Ti2SnN (R-3m), on the lattice of Ti2GeN / r²SCAN / lowest optical-branch frequency at the BZ center (negative for an imaginary mode): 134.4 cm^-1
CaTaNbIr3 (I4/mmm) / GGA-PBEsol / lowest optical-branch frequency at the BZ center (negative for an imaginary mode): 58.85 cm^-1
CH2ClF (P2_1), at 4 GPa / PBEsol+D3 / lowest optical-branch frequency at the BZ center (negative for an imaginary mode): 106.4 cm^-1
Rb2LiScH6 (Fm-3m) / r²SCAN / lowest optical-branch frequency at the BZ center (negative for an imaginary mode): 93.09 cm^-1